Compound, Symmetry, System, Theory, Electronic specific-heat coefficient γ [mJ/(mol K²)]
monoclinic Mn2Fe, #12, -, PBEsol+DMFT, 11.826
orthorhombic Mo2AsP, #25, superlattice with 1/1 periodicity, PBEsol+DMFT, 4.632
trigonal MgRh3In2(10-10) surface, #164, 3.9 Å thick layer, PBEsol+DMFT, 22.668
tetragonal NiZrGeAs, #129, "[110], [001] shear strain component = +0.75%", PBEsol+DMFT, 7.644